Simulation summary

chromium tribromide (P6_3/mcm, #193)
functional: Boltzmann equation in r2SCAN+U+rVV10
remark: without scattering by spins
lattice thermal conductivity along the least conductive direction at 300 K (BTE, r2SCAN+U): 0.78 W/mK
r2SCAN+U Boltzmann-transport phonon thermal conductivity anisotropy factor (highest/lowest direction) at T = 300 K: 20.46
directionally averaged lattice thermal conductivity κ_lat at 300 K from r2SCAN+U with van der Waals corrections: 5.81 W/mK

LiCo8O16 (P-1)
functional: Boltzmann equation in r2SCAN+U+rVV10
remark: without scattering by spins
lattice thermal conductivity along the least conductive direction at 300 K (BTE, r2SCAN+U): 2.03 W/mK
r2SCAN+U Boltzmann-transport phonon thermal conductivity anisotropy factor (highest/lowest direction) at T = 300 K: 35.50
directionally averaged lattice thermal conductivity κ_lat at 300 K from r2SCAN+U with van der Waals corrections: 45.4 W/mK